{"formula": "YAg5Al7", "sg": "Imm2, no. 44", "xc": "r2SCAN", "distance to the convex hull [meV atom⁻¹]": 7, "cohesive energy [eV atom⁻¹]": 3.54, "N(E_F) [per eV per atom]": 0.24, "unrenormalised electronic heat capacity coefficient [mJ/(mol K²)]": 7.4, "mass per unit volume [g/cm^3]": 5.98}
{"formula": "VAl", "sg": "Cmmm, no. 65", "xc": "PBEsol", "softest optical mode frequency at q = 0 (negative if unstable) [cm^-1]": 217.4, "mean linear thermal expansivity at room temperature [ppm/°C]": 8.953, "average Grüneisen parameter at room temperature": 1.548, "isobaric heat capacity at room temperature [J/(mol K)]": 45.00, "entropy (298.15 K) [J/(mol K)]": 45.54}
{"formula": "Co4IrRhSi2", "sg": "P-4m2, no. 115", "xc": "PBEsol+DMFT", "electronic specific heat coefficient [mJ/(mol K²)]": 188.40}
{"formula": "Pt15Zn4Sb", "sg": "P4/mmm, no. 123", "xc": "r2SCAN", "distance to the convex hull [meV atom⁻¹]": 13, "cohesive energy [eV atom⁻¹]": 5.02, "N(E_F) [per eV per atom]": 0.77, "unrenormalised electronic heat capacity coefficient [mJ/(mol K²)]": 36.2, "mass per unit volume [g/cm^3]": 18.16, "ΔH_f (incl. SOC) [eV atom⁻¹]": -0.310}
{"formula": "Sr3YFe2O9", "sg": "P-3m1, no. 164", "xc": "r²SCAN+U", "distance to the convex hull [meV atom⁻¹]": 77, "N(E_F) [per eV per atom]": 0.14, "unrenormalised electronic heat capacity coefficient [mJ/(mol K²)]": 4.8, "mass per unit volume [g/cm^3]": 5.33}
{"formula": "Y2Rh2Ga", "sg": "Immm, no. 71", "xc": "r2SCAN", "distance to the convex hull [meV atom⁻¹]": 0.0, "cohesive energy [eV atom⁻¹]": 5.32, "N(E_F) [per eV per atom]": 0.50, "unrenormalised electronic heat capacity coefficient [mJ/(mol K²)]": 5.85, "mass per unit volume [g/cm^3]": 7.55}
{"formula": "LaNb2Co9", "sg": "R-3m", "xc": "r2SCAN", "distance to the convex hull [meV atom⁻¹]": 91, "cohesive energy [eV atom⁻¹]": 4.91, "N(E_F) [per eV per atom]": 1.25, "unrenormalised electronic heat capacity coefficient [mJ/(mol K²)]": 35.4, "mass per unit volume [g/cm^3]": 8.68}
{"formula": "Y3MgAgAu2In2", "sg": "Amm2", "xc": "r2SCAN", "distance to the convex hull [meV atom⁻¹]": 0.0, "cohesive energy [eV atom⁻¹]": 3.90, "N(E_F) [per eV per atom]": 0.49, "unrenormalised electronic heat capacity coefficient [mJ/(mol K²)]": 10.44, "mass per unit volume [g/cm^3]": 8.27, "ΔH_f (incl. SOC) [eV atom⁻¹]": -0.745}
{"formula": "Y6Al2O", "sg": "Fm-3m", "xc": "PET-OMAD-S (machine-learned potential)", "softest optical mode frequency at q = 0 (negative if unstable) [cm^-1]": 45.49, "mean linear thermal expansivity at room temperature [ppm/°C]": 11.31, "average Grüneisen parameter at room temperature": 1.308, "isobaric heat capacity at room temperature [J/(mol K)]": 213.39, "entropy (298.15 K) [J/(mol K)]": 305.91}
{"formula": "HfZr2Rh3", "sg": "Immm", "xc": "r2SCAN", "distance to the convex hull [meV atom⁻¹]": 0.0, "cohesive energy [eV atom⁻¹]": 6.59, "N(E_F) [per eV per atom]": 0.40, "unrenormalised electronic heat capacity coefficient [mJ/(mol K²)]": 5.58, "mass per unit volume [g/cm^3]": 10.37, "ΔH_f (incl. SOC) [eV atom⁻¹]": -0.916}
{"formula": "Ni2GeS4", "sg": "Fd-3m", "case": "+1.5% biaxial strain in the (001) plane", "xc": "PBEsol+DMFT", "electronic specific heat coefficient [mJ/(mol K²)]": 25.536}
{"formula": "Sc3Ti4", "sg": "P63/m, no. 176", "xc": "r2SCAN", "distance to the convex hull [meV atom⁻¹]": 84, "cohesive energy [eV atom⁻¹]": 4.32, "N(E_F) [per eV per atom]": 0.93, "unrenormalised electronic heat capacity coefficient [mJ/(mol K²)]": 15.26, "mass per unit volume [g/cm^3]": 3.80}
{"formula": "V2Ni5Rh2", "sg": "P-1, no. 2", "xc": "r2SCAN", "distance to the convex hull [meV atom⁻¹]": 103, "cohesive energy [eV atom⁻¹]": 4.99, "N(E_F) [per eV per atom]": 0.92, "unrenormalised electronic heat capacity coefficient [mJ/(mol K²)]": 19.62, "mass per unit volume [g/cm^3]": 9.45}
{"formula": "PtPSe4", "sg": "C2/m, no. 12", "xc": "r²SCAN+rVV10", "distance to the convex hull [meV atom⁻¹]": 93, "cohesive energy [eV atom⁻¹]": 3.63, "N(E_F) [per eV per atom]": 0.43, "unrenormalised electronic heat capacity coefficient [mJ/(mol K²)]": 6.12, "mass per unit volume [g/cm^3]": 7.00, "ΔH_f (incl. SOC) [eV atom⁻¹]": -0.213}
{"formula": "Hf2ZrNi2AuZn3", "sg": "Amm2, no. 38", "xc": "r2SCAN", "distance to the convex hull [meV atom⁻¹]": 10, "cohesive energy [eV atom⁻¹]": 4.41, "N(E_F) [per eV per atom]": 0.56, "unrenormalised electronic heat capacity coefficient [mJ/(mol K²)]": 11.79, "mass per unit volume [g/cm^3]": 11, "ΔH_f (incl. SOC) [eV atom⁻¹]": -0.473}
{"formula": "HoFe6Ga6", "sg": "Immm, no. 71", "xc": "r2SCAN", "distance to the convex hull [meV atom⁻¹]": 0.0, "N(E_F) [per eV per atom]": 0.40, "unrenormalised electronic heat capacity coefficient [mJ/(mol K²)]": 12.2, "mass per unit volume [g/cm^3]": 8.30, "μ_net without 4f moments [μB per formula unit]": 13.07}
{"formula": "Ba3Ce2NpN6", "sg": "C2/m, no. 12", "xc": "r2SCAN", "distance to the convex hull [meV atom⁻¹]": 17, "cohesive energy [eV atom⁻¹]": 5.19, "N(E_F) [per eV per atom]": 0.60, "unrenormalised electronic heat capacity coefficient [mJ/(mol K²)]": 17.0, "mass per unit volume [g/cm^3]": 7.72, "ΔH_f (incl. SOC) [eV atom⁻¹]": -1.282}
{"formula": "Tb11Au4In9", "sg": "Cmmm", "xc": "ab initio molecular dynamics (r²SCAN, at a learned potential's melting point)", "ΔH_fus (AIMD) [kJ/mol]": 456, "volume change on melting [%]": 6.0, "volume of the solid at the calculated melting point from ab initio molecular dynamics [Å3/atom]": 26.65, "mass density of the liquid phase from first-principles molecular dynamics at the computed melting point [g/cm^3]": 8.74, "average atomic diffusion coefficient in the melt at the calculated melting point (AIMD) [10⁻⁵ cm²/s]": 0.4, "liquid-phase Fermi-level DOS from first-principles molecular dynamics at the computed melting point [per eV and atom]": 0.71}
{"formula": "ordered Hf0.75Zr0.125Ti0.125", "sg": "Amm2, no. 38", "xc": "r2SCAN", "distance to the convex hull [meV atom⁻¹]": 33, "cohesive energy [eV atom⁻¹]": 6.04, "N(E_F) [per eV per atom]": 0.68, "unrenormalised electronic heat capacity coefficient [mJ/(mol K²)]": 1.59, "mass per unit volume [g/cm^3]": 11.47, "ΔH_f (incl. SOC) [eV atom⁻¹]": 0.022}
{"formula": "BiSbS3", "sg": "Pnma, no. 62", "xc": "r²SCAN+rVV10, harmonic", "upper edge divided by lower edge of the lowest-frequency gap in the r2SCAN phonon spectrum (set to 1 without a gap)": 1.04, "zero-point energy (ZPE) calculated with r2SCAN [meV atom⁻¹]": 30.3, "harmonic vibrational entropy at 298 K from r2SCAN [J/(mol K)]": 185.0}
{"formula": "KCd2Zn2P3", "sg": "R-3m, no. 166", "xc": "r2SCAN", "distance to the convex hull [meV atom⁻¹]": 67, "cohesive energy [eV atom⁻¹]": 2.31, "N(E_F) [per eV per atom]": 0.015, "unrenormalised electronic heat capacity coefficient [mJ/(mol K²)]": 0.24, "mass per unit volume [g/cm^3]": 4.51}
{"formula": "La4Ni3Ag", "sg": "Pmm2", "xc": "r2SCAN", "distance to the convex hull [meV atom⁻¹]": 31, "cohesive energy [eV atom⁻¹]": 4.31, "N(E_F) [per eV per atom]": 0.82, "unrenormalised electronic heat capacity coefficient [mJ/(mol K²)]": 15.44, "mass per unit volume [g/cm^3]": 7.19}
{"formula": "Y3Ni2Sn4", "sg": "C2/m", "xc": "r2SCAN", "distance to the convex hull [meV atom⁻¹]": 89, "cohesive energy [eV atom⁻¹]": 4.46, "N(E_F) [per eV per atom]": 0.45, "unrenormalised electronic heat capacity coefficient [mJ/(mol K²)]": 9.63, "mass per unit volume [g/cm^3]": 6.78, "ΔH_f (incl. SOC) [eV atom⁻¹]": -0.605}
{"formula": "Pd7Au2", "sg": "P-31m, no. 162", "xc": "PBEsol+DMFT", "electronic specific heat coefficient [mJ/(mol K²)]": 37.575}